DFT results

Ni2Te4I [C2/m, No. 12]
functional: r2SCAN+rVV10
exfoliation energy (E_exf): 22.2 meV/Å²